Simulation summary

Formula & Symmetry & System & Method & Result \\
\hline
orthorhombic C$_2$N$_2$O$_3$ & Pnma & - & r2SCAN+D3(BJ) & lowest optical-branch frequency at the BZ center (negative for an imaginary mode) 29.74 cm⁻¹ \\
Ba2Mg3Ge & R-3m & - & r2SCAN & lowest optical-branch frequency at the BZ center (negative for an imaginary mode) 55.11 cm⁻¹ \\
trigonal PbInFeF$_6$ & P3m1 & - & PBE0 & lowest optical-branch frequency at the BZ center (negative for an imaginary mode) -36.03 cm⁻¹ \\
Nb3Au & Pm-3n & +1% biaxial strain in the (110) plane & PBEsol & lowest optical-branch frequency at the BZ center (negative for an imaginary mode) 79.61 cm⁻¹ \\
orthorhombic Mo$_2$TiSi$_3$ & Amm2 & +1.5% [010] uniaxial strain, lateral dimensions fixed & r2SCAN & lowest optical-branch frequency at the BZ center (negative for an imaginary mode) 112.9 cm⁻¹ \\
B1 scandium(III) nitride & - & -1.5% (110) biaxial strain & PET-OMat-S (machine-learned potential) & lowest optical-branch frequency at the BZ center (negative for an imaginary mode) 279.5 cm⁻¹ \\
tetragonal CaPdZn$_6$ & P4/mmm & - & PBEsol & lowest optical-branch frequency at the BZ center (negative for an imaginary mode) 29.25 cm⁻¹ \\
tetragonal KLiMg$_2$As$_2$ & P4mm & - & PET-OMAD-S (machine-learned potential) & lowest optical-branch frequency at the BZ center (negative for an imaginary mode) 36.17 cm⁻¹ \\
K2AgIrCl6 & P-3m1 & [1-100] axis strained by +1%, remaining dimensions unchanged & r2SCAN & lowest optical-branch frequency at the BZ center (negative for an imaginary mode) -30.57 cm⁻¹ \\
rhombohedral LaSc$_2$N & R$\bar{3}$m & - & MACE-MPA-0 (machine-learned potential) & lowest optical-branch frequency at the BZ center (negative for an imaginary mode) 45.14 cm⁻¹ \\
tetragonal Cd$_2$HgSTe$_2$ & I$\bar{4}$m2 & - & PBEsol & lowest optical-branch frequency at the BZ center (negative for an imaginary mode) 22.44 cm⁻¹; direction-averaged lattice contribution to the thermal conductivity at 300 K 1.603 W/m-K; lattice thermal conductivity κ$_⊥$ (normal to c) at 300 K 1.837 W/m-K; directionally averaged lattice thermal conductivity at 300 K without isotope scattering 1.615 W/m-K \\
tetragonal Ag$_5$Al & P4/mmm & [100] axis strained uniaxially by -1.5% & PBEsol & lowest optical-branch frequency at the BZ center (negative for an imaginary mode) 57.01 cm⁻¹ \\
MgZn2SeTe2 & P3m1 & - & PET-MAD-S 1.6 (machine-learned potential) & lowest optical-branch frequency at the BZ center (negative for an imaginary mode) 36.28 cm⁻¹; direction-averaged lattice contribution to the thermal conductivity at 300 K 8.246 W/m-K; lattice thermal conductivity κ$_⊥$ (normal to c) at 300 K 8.999 W/m-K; phonon thermal conductivity along the c-axis at 300 K 6.739 W/m-K; directionally averaged lattice thermal conductivity at 300 K without isotope scattering 8.593 W/m-K \\
RbLiSnCl6 & P312 & - & PBEsol & lowest optical-branch frequency at the BZ center (negative for an imaginary mode) 45.58 cm⁻¹; relative permittivity ε$_r$ (electronic contribution, averaged over directions) 2.723; mean long-wavelength refractive index 1.650; optical birefringence (extraordinary minus ordinary) -0.090 \\
cubic Rh$_3$Ni & Pm$\bar{3}$m & - & PET-OMat-S (machine-learned potential) & lowest optical-branch frequency at the BZ center (negative for an imaginary mode) 149.8 cm⁻¹ \\
tetragonal BaZrPt & P4/nmm & - & PBEsol & lowest optical-branch frequency at the BZ center (negative for an imaginary mode) 52.11 cm⁻¹; phonon-limited in-plane resistivity ρ$_{ab}$ at 300 K 28.75 μΩ·cm; ρ$_{ph}$(300 K) along c 46.38 μΩ·cm; e-ph coupling constant 0.397; electron mean free path λ (300 K) 4.774 nm \\